Computed values

Within an optimally tuned hybrid (PBE-based, with a spin-orbit correction), Cd₃BeTe₄ (P4̄3m, #215) is found to have a computed band gap indirectness (E_dir − E_g) from the optimally tuned hybrid of 0.00 eV.